Calculated properties

| Compound | Space group | Case | Functional | Remark | Result |
|---|---|---|---|---|---|
| Hf2ZrC2 | R-3m | - | r2SCAN meta-GGA | - | pressure coefficient of the highest-frequency mode 3.8 cm-1/GPa; Grüneisen parameter of the highest-frequency mode 1.04; lowest Grüneisen parameter among modes from 50 cm-1 upward 0.87; B_0 159 GPa |
| MnRbSe₂ | I4̄m2, #119 | - | r2SCAN+rVV10 | - | minimum Mn–Se interatomic distance 2.45 Å; minimum Rb–Se interatomic distance 3.50 Å |
| Ir₆Co₅Fe | P2/m, #10 | - | r2SCAN meta-GGA | - | resistivity × MFP, worst axis 13.3 ×10⁻¹⁶ Ω m² |
| GaFe₄Ti | F4̄3m, #216 | - | r2SCAN meta-GGA | - | EFG V_zz (Ti) 0.00 ×10²¹ V/m²; EFG V_zz (Fe) -8.66 ×10²¹ V/m²; (V_xx − V_yy)/V_zz at the Fe site 0.00; EFG V_zz (Ga) 0.00 ×10²¹ V/m² |
| Au₂Nb₃Ta₄ | C2/m, #12 | - | r2SCAN meta-GGA | - | unscreened free-carrier plasma energy ħω_p 3.41 eV; smallest principal value of unscreened ħω_p 3.06 eV; lowest-energy plasmon 16.23 eV; Q_LSP (−ε′/ε″) at 633 nm 0.20; α_s (opaque sample) 35 %; light transmittance τ_v of a 10 nm layer 19 % |
| β-VBaSi₂O₇ | - | - | r2SCAN+U | - | average spin moment per V atom including induced moments 1 μB |
| Rh₁.₅Al₀.₅O₃ | R3̄c, #167 | random-alloy phase | r2SCAN meta-GGA | - | average Al–O bond length 1.95 Å; average Rh–O bond length 2.05 Å |
| Pd₆NbMg | P4/mmm, #123 | - | DFT (PBEsol) | - | lowest zone-center optical phonon frequency (negative if imaginary) 109.8 cm-1; e-ph resistivity at room temperature (I ∥ ab) 13.87 μΩ-cm; ρ_ph(300 K) along c 33.16 μΩ-cm; electron-phonon coupling strength λ 0.192; electron mean free path λ (300 K) 18.53 nm |
| lithium hexafluoroaluminate | Pna2₁, #33 | - | r2SCAN meta-GGA | - | stiffness coefficient c11 101 GPa; stiffness coefficient c12 42.5 GPa; stiffness coefficient c13 32.5 GPa; stiffness coefficient c22 124 GPa; stiffness coefficient c23 45.7 GPa; stiffness coefficient c33 147 GPa |
| AcO₂H₂I | P2₁/m, #11 | - | r2SCAN+rVV10 | - | electron density-of-states effective mass 0.62 m₀; N_C (300 K) 1.2e+19 per cm³; CB1–CB2 separation 0.17 eV; hole effective mass m_h* 1.4 m₀; valence band DOS mass 2.4 m₀; N_v at room temperature 9.2e+19 per cm³ |
| Ba2CaGa2As4 | C2/m | - | HSE06 with spin–orbit coupling | - | 300 K intrinsic carrier concentration 1.1e+15 per cm³; 600 K intrinsic carrier concentration 5.5e+17 per cm³; 900 K intrinsic carrier concentration 5.9e+18 per cm³ |
| Nb6C3N | R3 | - | r2SCAN meta-GGA | - | bulk elastic modulus 272 GPa |
| FrAlS2 | C2/c | - | r2SCAN+rVV10 | - | VB1–VB2 splitting 0.47 eV |
| LaTaON2 | Fmmm | - | r2SCAN meta-GGA | - | crystal density 9.20 g cm⁻³; decomposition energy (negative if stable) 50 meV per atom; cohesive energy 7.06 eV/atom |
| ZrGa₂/H-terminated diamond(110) | - | - | r2SCAN meta-GGA | - | interfacial energy 0.51 J/m^2 |
| NbVO5 | Pnma | - | HSE06 hybrid DFT | - | theoretical electronic band gap 3.27 eV |
| As2Te2O9 | Cc | - | r2SCAN meta-GGA | - | electron density-of-states effective mass 0.98 m₀; N_C (300 K) 2.4e+19 per cm³; CB1–CB2 separation 0.17 eV; hole effective mass m_h* 3.7 m₀; valence band DOS mass 3.3 m₀; N_v at room temperature 1.5e+20 per cm³ |
| Ac₃Sb₂S₂ | I2₁3, #199 | - | r2SCAN meta-GGA | - | crystal density 7.59 g cm⁻³; decomposition energy (negative if stable) 139 meV per atom; cohesive energy 4.89 eV/atom; total DOS at the Fermi energy 0.46 per eV per atom |
| perovskite BaZrS3 | Pnma | - | HSE06 hybrid DFT | - | clamped-ion dielectric permittivity ε(∞) 7.56; refr. index 2.75; Δn 0.020; reflectivity below the band gap 0.218; electronic polarizability 20.4 Å³ per formula unit |
| Mg6Ni2Sn | Immm | - | r2SCAN meta-GGA | - | hyperbolic window width 0.00 eV; interband ε_2 averaged over 800–2500 nm 46 |
| silicon ditelluride | I4̄2d, #122 | (1 1 0) surface plane, SiTe₂ termination above SiTe₂ | r2SCAN+rVV10 | - | surface energy 0.54 J/m^2 |
| Ti5MoFe6 | Immm | +3.6% uniaxial strain along [100], other dimensions held | EAM (force field) | - | ΔE vs. the undeformed cell 13.50 meV per atom; σ (uniaxial, tension positive) 8.335 GPa |
| niobium oxyphosphate | Pnma, #62 | - | r2SCAN with spin–orbit coupling | - | valence-band spin-splitting energy 0.00 meV; spin-splitting parameter α of the valence band 0.00 eV Å; conduction band spin-splitting energy 0.00 meV; coefficient α of the linear-in-k spin splitting in the conduction band 0.00 eV Å |
| FeLuBa₂O₆ | Fm3̄m, #225 | at a temperature of 300 K | r2SCAN+U | - | 3rd-order/2nd-order force ratio in percent for thermal displacements with classical statistics 15; percentage contribution of four-phonon processes to the scattering of heat-carrying phonons 5; coherence contribution to lattice thermal conductivity in percent 3 |
| Ir₃Zr₂Y | P4/mmm, #123 | Mössbauer hyperfine parameters of 193Ir | r2SCAN meta-GGA | - | average isomer shift relative to Ir metal 1.35 mm/s |
| TiPt₃/germanium(110) | - | - | r2SCAN with HSE06 band edges | this method failed its lab check | Schottky barrier height for electrons 0.49 eV; Schottky barrier height for holes 0.16 eV |
| B2 cesium iodide | - | - | r2SCAN+rVV10 | - | Cs 5p orbital occupancy per atom 6.0; occupied Cs 5p band centre relative to the VBM -7.34 eV; I 5p orbital occupancy per atom 5.7; occupied I 5p band centre relative to the VBM -0.69 eV |
| skutterudite Os₄CeP₁₂ | - | - | r2SCAN meta-GGA | - | mean atoms-in-molecules (AIM) basin volume for Ce 18.4 Å³; mean atoms-in-molecules (AIM) basin volume for Os 16.3 Å³; mean atoms-in-molecules (AIM) basin volume for P 15.1 Å³ |
| UBaP₂S₈ | P4₂/mbc, #135 | at a temperature of 300 K | r2SCAN+rVV10 | - | median mean free path Λ of thermal energy carriers 48 nm; median group velocity of heat-carrying phonons 1.8 km s⁻¹; thermal-conductivity-weighted median phonon lifetime 24 ps |
| CuPdMgSi | F4̄3m, #216 | - | r2SCAN meta-GGA | - | bulk elastic modulus 129 GPa |
| AuCs₂Br | Fm3̄m, #225 | - | vdW-DF-cx | without LO-TO splitting | highest-frequency Γ mode without LO–TO splitting 89 cm-1 |
| Nb₈La₃O₂₄ | C2/m, #12 | - | r2SCAN meta-GGA | - | density of states at the Fermi energy 0.081 per eV per atom |